Calculated properties

GGA-PBEsol gives Bi<sub>2</sub>MgO<sub>6</sub> (C2/m, monoclinic) a cell volume per atom of 13.8 Å3/atom. HSE06 hybrid DFT gives Fe<sub>4</sub>NiZnO<sub>8</sub> (R3m, rhombohedral) a calculated electronic band gap of 2.75 eV. When Ni0.5Zn0.5Fe2O4 (alloy, Fd-3m) is measured, the optical gap is 1.97 eV (ceramic, direct, sintered at 1000 C). GGA-PBEsol predicts that ZrSi<sub>5</sub>N<sub>8</sub> (F-43m, cubic) has a bulk elastic modulus of 270 GPa. r2SCAN meta-GGA gives Ga<sub>3</sub>PtBa (Cmcm, orthorhombic) a calculated electronic band gap of 0.00 eV. r²SCAN+rVV10 predicts that F-43m TmNiSb(110) on F-43m AlSb(110) has a separation work of 1.97 J/m², a smallest cross-interface atomic separation of 2.66 Å and an interfacial dipole of -0.316 eV. r²SCAN+rVV10 and r²SCAN predicts that VAgRb<sub>2</sub>S<sub>4</sub> (Fddd, orthorhombic) has a conduction-band Fröhlich electron–phonon coupling constant of 5.85, a Fröhlich coupling constant α for holes of 3.05, a hole polaron binding energy of 60 meV, a polaronic hole mass of 2.7 m0 and a ⟨ħω_LO⟩ of 19 meV. r²SCAN+rVV10 predicts that Y2ScIn3Se6 (C2/m) has a mean Y Bader volume of 15.2 Å^3, a mean Sc Bader volume of 11.1 Å^3, a mean In Bader volume of 27.9 Å^3 and a mean Se Bader volume of 33.1 Å^3. r2SCAN meta-GGA gives SnSc<sub>3</sub>O (P4/mbm, tetragonal) an elastic stiffness constant C<sub>11</sub> of 217 GPa, an elastic stiffness constant C<sub>12</sub> of 47.2 GPa, an elastic stiffness constant C<sub>13</sub> of 75.3 GPa, an elastic stiffness constant C<sub>33</sub> of 123 GPa, an elastic stiffness constant C<sub>44</sub> of 45.5 GPa and an elastic stiffness constant C<sub>66</sub> of 61.3 GPa.